Compound  Symmetry  System  Theory  Remark  Result  observed
CrSbSe  P213  -  hybrid DFT (HSE06)  -  calculated minimum direct energy gap 1.39 eV; calculated SOC-corrected band gap 0.91 eV  -
AsGe38I8Sb7  R3  -  HSEsol  -  calculated minimum direct energy gap 1.81 eV; calculated SOC-corrected band gap 1.66 eV; theoretical density 6.21 g/cm³; ΔE vs. competing phases 1 meV atom⁻¹  -
Mg2CdTeS2  Cmc21  -  r²SCAN+rVV10  -  calculated minimum direct energy gap 2.78 eV  -
O4SnV  I41md  -  GW (G₀W₀@r²SCAN)  -  calculated minimum direct energy gap 1.51 eV; Z factor at the valence band edge 0.68; Z factor at the conduction band edge 0.68  -
HfO5Y2  Pnma  -  hybrid DFT (HSE06)  -  calculated minimum direct energy gap 5.29 eV; calculated SOC-corrected band gap 5.30 eV; calculated minimum vertical band gap in the presence of SOC 5.30 eV  -
SiTeS  C2/m  -  DFT (r2SCAN)  -  calculated minimum direct energy gap 2.01 eV  -
B1 ClLi  -  -  hybrid DFT (HSE06)  -  calculated minimum direct energy gap 7.90 eV  band gap 9.5 eV (NaCl structure, approximate value)
Zr(H2PO4)(PO4)·2H2O  P21  -  hybrid DFT (HSE06)  -  calculated minimum direct energy gap 6.54 eV; calculated SOC-corrected band gap 6.51 eV  -
PtS  P42/mmc  using the r²SCAN-relaxed structure  G₀W₀@PBE  -  calculated minimum direct energy gap 1.29 eV  band gap 0.64 eV (thermal gap)
BaYZr2O5N  P1  -  hybrid DFT (HSE06)  -  calculated minimum direct energy gap 4.41 eV  -
Mg2ZnBN3  P63/mmc  -  hybrid DFT (HSE06)  -  calculated minimum direct energy gap 2.10 eV  -
SrRuOsO6  P312  -  hybrid DFT (HSE06)  -  calculated minimum direct energy gap 1.47 eV  -
BiLaO3  P21/m  -  DFT (r2SCAN)  -  calculated minimum direct energy gap 3.49 eV; calculated SOC-corrected band gap 3.07 eV  -
InO6Sc3  R-3  -  hybrid DFT (HSE06)  -  calculated minimum direct energy gap 5.88 eV  -
AlCsO4Si  Pnma  -  hybrid DFT (HSE06)  -  calculated minimum direct energy gap 6.30 eV; calculated SOC-corrected band gap 6.30 eV  -
Y2(SeO4)3  R-3c  -  hybrid DFT (HSE06)  -  calculated minimum direct energy gap 6.39 eV; calculated SOC-corrected band gap 6.39 eV  -
FrHgI3  C2/m  -  r²SCAN+rVV10  -  calculated minimum direct energy gap 2.11 eV; calculated SOC-corrected band gap 1.90 eV; calculated minimum vertical band gap in the presence of SOC 1.90 eV  -
GeS4Sr3  Pmn21  -  hybrid DFT (HSE06)  -  calculated minimum direct energy gap 2.77 eV; calculated SOC-corrected band gap 2.76 eV  -
Cs3LaSe6Y2  C2/m  -  hybrid DFT (HSE06)  -  calculated minimum direct energy gap 3.08 eV; calculated SOC-corrected band gap 2.58 eV; calculated minimum vertical band gap in the presence of SOC 3.04 eV  -
HgIn3Ge3TaO14  R-3m  -  HSEsol  -  calculated minimum direct energy gap 2.52 eV; calculated SOC-corrected band gap 2.27 eV; theoretical density 8.14 g/cm³; ΔE vs. competing phases 76 meV atom⁻¹  -
KCrSe2  R3m  -  hybrid DFT (HSE06)  -  calculated minimum direct energy gap 2.12 eV  -
F2PS4Tl5  Amm2  -  hybrid DFT (HSE06)  -  calculated minimum direct energy gap 2.42 eV; calculated SOC-corrected band gap 2.10 eV; calculated minimum vertical band gap in the presence of SOC 2.28 eV  -
PrErCu2O2S2  P4mm  -  hybrid DFT (HSE06)  4f levels left out  calculated minimum direct energy gap 2.61 eV  -
BaGeLi2Te4  I-42m  -  hybrid DFT (HSE06)  -  calculated minimum direct energy gap 0.87 eV; calculated SOC-corrected band gap 0.88 eV; calculated minimum vertical band gap in the presence of SOC 0.88 eV  -